Calculated properties

Q: What does r²SCAN+SOC give for holes in the valence band of orthorhombic KSr$_{4}$(BO$_{3}$)$_{3}$ (Ama2) (remark: The holes are so heavy that they may hop rather than move in bands, which the calculation assumes)?
A: The Seebeck coefficient at 300 K (doping 1e+18 per cm³) is 708 μV/K, the Seebeck coefficient at 300 K (doping 1e+19 per cm³) is 510 μV/K, the Seebeck coefficient at 300 K (doping 1e+20 per cm³) is 312 μV/K and the Seebeck coefficient at 300 K (doping 1e+21 per cm³) is 120 μV/K.

Task: estimate the r²SCAN+U+rVV10 result for monoclinic PbFe$_{2}$Cl$_{8}$ (C2/m).
Answer: mean electron effective mass 20.00 electron masses

Q: What does r²SCAN+rVV10 give for Sn(101) [I4$_{1}$/amd] grown on InPS$_{4}$(100) [I$\bar{4}$] (remark: this method failed a lab check: work of separation)?
A: The work of separation is 0.63 J/m².

Q: What does r²SCAN+rVV10 give for amorphous Ag25Te66Se9 (remark: a learned potential made the glass; this method failed its lab check; its conductivities tend to be low)?
A: The Allen-Feldman thermal conductivity (600 K) is 0.187 W/(m K).

Task: estimate the r²SCAN+U result for rhombohedral Y$_{3}$VO$_{6}$ (R$\bar{3}$).
Answer: net magnetic moment 0.2 μB per atom

Q: What does r²SCAN+rVV10 with HSE06 band edges give for the NiSb$_{2}$(110) [Pnnm]/KPrTe$_{2}$(0001) [R$\bar{3}$m] interface (remark: this method failed a lab check: a barrier's change between two metals on one substrate; 4f levels left out)?
A: The electron barrier is 1.62 eV and the hole barrier is -0.01 eV.

Q: What does r²SCAN+SOC give for holes in the valence band of tetragonal BaAlGeF (P4/nmm) (remark: The undoped crystal's own electrons and holes change the coefficient by 10 μV/K or more up to 10²⁰ per cm³ at 300 K, up to 10²¹ at 600 K and up to 10²¹ at 900 K, and the second set's often at heavier doping and lower temperature too. Those values hang on the overlap, and on giving electrons and holes the same relaxation time. r2SCAN can close a real gap. HSE06 gives these bands no gap)?
A: The highest power factor over relaxation time (600 K) is 13 ×10¹⁰ W/(m K² s) and the highest power factor over relaxation time (900 K) is 18 ×10¹⁰ W/(m K² s).

Q: What does DFT (PBEsol) give for orthorhombic V$_{2}$MoGe (Ama2)?
A: The reflectance at 589 nm is 62.03 %, the refractive index at 589 nm is 4.266, the extinction coefficient at 589 nm is 4.149, the refractive index at 193 nm is 1.616 and the extinction coefficient at 193 nm is 2.479.

Q: What does r²SCAN shifted to the HSE06 gap+SOC give for rhombohedral SrBi$_{2}$Se$_{4}$ (R$\bar{3}$m)?
A: The theoretical onset above band gap is 0.12 eV, the onset of direct absorption at 10 per μm is 1.63 eV, the direct absorption at 589 nm is 22 per μm and the efficiency of an ideal solar cell 0.5 μm thick by direct absorption is 16.5 %.

Task: estimate the r2SCAN meta-GGA result for orthorhombic PuTcB$_{2}$ (Pnma).
Answer: field gradient Vzz (Tc) 13.2 ×10²¹ V/m², field gradient's asymmetry (Tc) 0.03, quadrupole coupling size (Tc) 41.1 MHz, highest NQR line (Tc) 6.86 MHz, field gradient Vzz (B) -0.27 ×10²¹ V/m² and field gradient's asymmetry (B) 0.73

Q: What does r²SCAN+SOC give for electron transport in monoclinic BaPd$_{2}$S$_{4}$ (P2$_{1}$/m) (remark: The undoped crystal's own electrons and holes change the coefficient by 10 μV/K or more up to 10¹⁸ per cm³ at 900 K, and the second set's often at heavier doping and lower temperature too. Those values hang on the gap, and on giving electrons and holes the same relaxation time. r2SCAN usually makes a gap too narrow. HSE06 gives these bands a gap of 1.78 eV)?
A: The Seebeck coefficient at 300 K (doping 1e+18 per cm³) is -492 μV/K, the Seebeck coefficient at 300 K (doping 1e+19 per cm³) is -295 μV/K, the Seebeck coefficient at 300 K (doping 1e+20 per cm³) is -118 μV/K and the Seebeck coefficient at 300 K (doping 1e+21 per cm³) is -28 μV/K.

Task: estimate the r2SCAN meta-GGA result for tetragonal Sr$_{2}$CdO$_{3}$ (I4/mmm).
Answer: volume 16 Å³ per atom

Q: What does HSE06+SOC give for holes in the valence band of orthorhombic Li$_{2}$PdO$_{2}$ (Immm)?
A: The Seebeck coefficient at 900 K (doping 1e+18 per cm³) is 857 μV/K, the Seebeck coefficient at 900 K (doping 1e+19 per cm³) is 659 μV/K, the Seebeck coefficient at 900 K (doping 1e+20 per cm³) is 461 μV/K and the Seebeck coefficient at 900 K (doping 1e+21 per cm³) is 265 μV/K.

Task: estimate the r2SCAN meta-GGA result for orthorhombic LiB$_{15}$ (Imma).
Answer: states at the Fermi level per eV per atom of its element (B 2p) 0.021

Q: What does r²SCAN+rVV10 give for BeTe (F-43m)?
A: The net magnetic moment is 0.0 μB per atom.

Task: estimate the r2SCAN meta-GGA result for orthorhombic Ba$_{2}$CaMg (Imm2).
Answer: theoretical band gap 0.0 eV

Q: What does r²SCAN+DMFT at 600 K with a fixed double counting, paramagnetic give for Nb4Mn2Be5Si (Amm2) (double counting: fixed, bands: r2scan, kelvin: 600)?
A: The paramagnet's gap by DMFT is 0.0 eV, the mass enhancement by DMFT is 1.50, the electronic heat capacity coefficient γ by DMFT, per formula unit is 35.0 mJ/(mol K²), the paramagnet's largest lasting local moment along one axis by DMFT is 1.00 μB and the largest instantaneous local moment along one axis by DMFT is 2.21 μB.

Task: estimate the r²SCAN+DMFT at 600 K with no U on the anions and a fixed double counting, paramagnetic, from the conductivity under 0.5 eV result for orthorhombic Mn$_{2}$NTe (Cmcm) (double counting: fixed, bands: r2scan, kelvin: 600, wavelength: 5000).
Answer: plasma energy of the conductivity under 0.5 eV by DMFT 2.46 eV

Q: What does G0W0 with spin-orbit coupling give for Ca2BiF (P21/c)?
A: The theoretical band gap is 1.6 eV.

Task: estimate the r2SCAN meta-GGA result for monoclinic Cs$_{2}$Be$_{2}$BrCl$_{5}$ (Cm).
Answer: highest zone-centre vibration of the computed cell 625.0 cm⁻¹ and energy of mixing from CsBeCl3 and CsBeBr3 in the C2/m structure 4.638 meV/atom

Task: estimate the r2SCAN meta-GGA result for Ra2ZnReO6 (Fm-3m).
Answer: plasma frequency 1.15 eV, rms Fermi velocity 1.49 ×10⁵ m/s, resistivity times mean free path 62.8 ×10⁻¹⁶ Ω m² and spin polarisation of current 100 %

Task: estimate the r2SCAN meta-GGA result for orthorhombic VCrP (Ima2).
Answer: net magnetic moment 0.0 μB per atom

Task: estimate the r²SCAN+U+rVV10 result for orthorhombic Na$_{5}$VCl$_{8}$ (Cmmm).
Answer: net magnetic moment 0.1 μB per atom

Task: estimate the r²SCAN+rVV10 result for BaLaCuS3 (Pnma) (at 300 K).
Answer: lattice thermal conductivity (a) 1.6 W/(m K), lattice thermal conductivity (b) 2.7 W/(m K) and lattice thermal conductivity (c) 1.3 W/(m K)

Q: What does r2SCAN meta-GGA give for Zr on AlAs(110)?
A: The interface energy is -0.61 J/m².

Task: estimate the r2SCAN meta-GGA result for orthorhombic MnFeGa$_{2}$ (Pmmn).
Answer: formation energy -0.1 eV per atom

Task: estimate the HSE06 hybrid DFT result for triclinic KV$_{4}$(P$_{4}$O$_{13}$)(PO$_{4}$)(P$_{2}$O$_{7}$) (P$\bar{1}$).
Answer: theoretical least direct gap 3.30 eV

Q: What does r2SCAN meta-GGA give for tetragonal Sr$_{2}$MgRh$_{4}$Sb$_{3}$ (P$\bar{4}$m2)?
A: The interband ε2 (0.5 eV) is 53, the interband ε2 (0.75 eV) is 38, the interband ε2 (1 eV) is 32, the interband ε2 (1.25 eV) is 21, the interband ε2 (1.5 eV) is 16 and the interband ε2 (2 eV) is 16.

Q: What does r2SCAN meta-GGA give for the orthorhombic Sc$_{4}$Sb$_{3}$Se(010) surface (Cmmm) (top layer Sc$_{2}$SbSe, then Sc$_{2}$Sb$_{2}$)?
A: The work function is 3.4 eV.

Q: What does r²SCAN+rVV10 give for orthorhombic KCeCdSe$_{3}$ (Cmcm)?
A: The energy above hull is 33 meV/atom, the cohesive energy is 4.01 eV/atom and the density is 4.90 g/cm³.

Q: What does r2SCAN meta-GGA give for Ta4ZnGe (P4/mcc)?
A: The field gradient Vzz (Ta) is 10.8 ×10²¹ V/m², the field gradient's asymmetry (Ta) is 0.37, the quadrupole coupling size (Ta) is 831 MHz, the highest NQR line (Ta) is 176 MHz, the field gradient Vzz (Zn) is 2.96 ×10²¹ V/m² and the field gradient's asymmetry (Zn) is 0.00.

Task: estimate the r²SCAN+rVV10 result for rhombohedral KLi$_{2}$SbCl$_{6}$ (R$\bar{3}$).
Answer: electron density of states mass 1.7 m_e, effective density of conduction states at 300 K 5.7e+19 per cm³, distance to the next conduction band 0.48 eV, hole mass 5.6 m_e, hole density of states mass 13 m_e and effective density of valence states at 300 K 1.2e+21 per cm³